According to DFT (LDA), Cu2NiCo (P4mm) (remark: another spin order may be lower) has a magnetic moment of 1.83 μB per formula unit. At the vdW-DF-cx level, AlCdLiF6 (P6322) shows a magnetic moment per formula unit of 0.00 μB.